DFT results

## magnesium monosulfide (space group F-43m)
Meep, on r2SCAN with the gap of HSE06 results
WGP extinction ratio at λ = 365 nm: 0.0 dB
transmittance of the wire-grid polarizer at 365 nm: 96 %